Simulation summary

Mn5O9F (P1), at 600 K by r²SCAN+U+rVV10 -> κ-weighted median phonon group velocity for transport along the most conductive direction 4.0 km/s, median phonon lifetime (heat-carrying modes, κ_max direction) 5.1 ps
BaRuIrO6 (P312), at 600 K by DFT-r2SCAN -> median vg of heat-carrying phonons along the direction of lowest κ 1.4 km/s, median relaxation time τ of the heat carriers in the most thermally resistive direction 5.2 ps
manganese indium molybdenum fluoride (MnInMoF6) (P-31c, No. 163), at 300 K by r²SCAN+U -> κ-weighted median phonon group velocity for transport along the most conductive direction 1.2 km/s, median phonon lifetime (heat-carrying modes, κ_max direction) 1.1 ps
GdBi2O4Cl (P4/mmm, No. 123), at 300 K by DFT-r2SCAN -> median vg of heat-carrying phonons along the direction of lowest κ 0.83 km/s, median relaxation time τ of the heat carriers in the most thermally resistive direction 22 ps
As2Se3 (P-1), at 300 K by r²SCAN+rVV10 -> median vg of heat-carrying phonons along the direction of lowest κ 0.96 km/s, median relaxation time τ of the heat carriers in the most thermally resistive direction 9.4 ps
PdAuTeO6 (C2/c, No. 15), at 600 K by DFT-r2SCAN -> median vg of heat-carrying phonons along the direction of lowest κ 1.4 km/s, median relaxation time τ of the heat carriers in the most thermally resistive direction 11 ps
cesium nickel sulfide (Cs2Ni3S4) (Fmmm, No. 69), at 600 K by DFT-r2SCAN -> κ-weighted median phonon group velocity for transport along the most conductive direction 1.7 km/s, median phonon lifetime (heat-carrying modes, κ_max direction) 2.5 ps
RbAu(SeO4)2 (C2/m, No. 12), at 300 K by DFT-r2SCAN -> median vg of heat-carrying phonons along the direction of lowest κ 0.93 km/s, median relaxation time τ of the heat carriers in the most thermally resistive direction 3.1 ps
barium yttrium copper oxide (Ba4Y2Cu6O13) (Pmmm, No. 47), at 300 K by DFT-r2SCAN -> median vg of heat-carrying phonons along the direction of lowest κ 1.9 km/s, median relaxation time τ of the heat carriers in the most thermally resistive direction 7.4 ps
YBO2Te (Cmc21, No. 36), at 300 K by DFT-r2SCAN -> κ-weighted median phonon group velocity for transport along the most conductive direction 3.1 km/s
magnesium cobalt chloride (Mg3CoCl8) (R-3m, No. 166), at 300 K by r²SCAN+U+rVV10 -> median vg of heat-carrying phonons along the direction of lowest κ 1.6 km/s, median relaxation time τ of the heat carriers in the most thermally resistive direction 18 ps
Cs2AgTaS4 (Fddd), at 300 K by r²SCAN+rVV10 -> κ-weighted median phonon group velocity for transport along the most conductive direction 1.3 km/s, median phonon lifetime (heat-carrying modes, κ_max direction) 2.2 ps
AgH3C5O3S (P-1), at 300 K by DFT-r2SCAN -> median vg of heat-carrying phonons 1.7 km/s, median phonon lifetime (heat-carrying modes) 8.3 ps
CsAlSiO4 (Pna21, No. 33), at 300 K by DFT-r2SCAN -> median vg of heat-carrying phonons along the direction of lowest κ 1.6 km/s